Task: estimate the r²SCAN result for InScY2N in #123.
Answer: Y 4d electron count per atom (filled states) 1.9, Y 4d-band center vs. E_F (occupied states) -2.46 eV, Sc 3d electron count per atom (filled states) 1.6, Sc 3d-band center vs. E_F (occupied states) -2.12 eV, In 5s electron count per atom (filled states) 1.1 and In 5s-band center vs. E_F (occupied states) -6.14 eV

Task: estimate the r²SCAN result for Sn2CoLa6 in #225.
Answer: La 5d electron count per atom (filled states) 2.2, La 5d-band center vs. E_F (occupied states) -1.65 eV, La 4f electron count per atom (filled states) 0.2, La 4f-band center vs. E_F (occupied states) -1.44 eV, Co 3d electron count per atom (filled states) 7.8 and Co 3d-band center vs. E_F (occupied states) -2.56 eV

Q: What does r2SCAN+rVV10 give for C10H12AgN3O6 in P-1?
A: The N 2p electron count per atom (filled states) is 3.0, the DOS-weighted average of E − E_VBM over occupied N 2p states is -6.04 eV, the H 1s electron count per atom (filled states) is 0.6 and the DOS-weighted average of E − E_VBM over occupied H 1s states is -6.92 eV.

Q: What does r²SCAN give for EuHfB2O6 in #148?
A: The B 2p electron count per atom (filled states) is 1.0, the DOS-weighted average of E − E_VBM over occupied B 2p states is -8.83 eV, the O 2p electron count per atom (filled states) is 4.9 and the DOS-weighted average of E − E_VBM over occupied O 2p states is -7.11 eV.

Q: What does r²SCAN give for Ga3Ni2Fe in #123?
A: The Ga 4p electron count per atom (filled states) is 2.4 and the Ga 4p-band center vs. E_F (occupied states) is -4.70 eV.

Task: estimate the r²SCAN result for WTa7 in #166.
Answer: Ta 5d electron count per atom (filled states) 4.0, Ta 5d-band center vs. E_F (occupied states) -1.78 eV, W 5d electron count per atom (filled states) 5.0 and W 5d-band center vs. E_F (occupied states) -2.03 eV

Q: What does r²SCAN give for NiZrAs in #194?
A: The As 4p electron count per atom (filled states) is 3.9 and the As 4p-band center vs. E_F (occupied states) is -4.73 eV.

Task: estimate the r²SCAN result for LaYGaAl in Amm2.
Answer: La 5d electron count per atom (filled states) 2.2, La 5d-band center vs. E_F (occupied states) -1.43 eV, La 4f electron count per atom (filled states) 0.1, La 4f-band center vs. E_F (occupied states) -0.93 eV, Y 4d electron count per atom (filled states) 1.8 and Y 4d-band center vs. E_F (occupied states) -1.32 eV